First-principles data

1. Sr2MgGa3Al4 (No. 115): r²SCAN density of states at the Fermi level 0.21 per eV per atom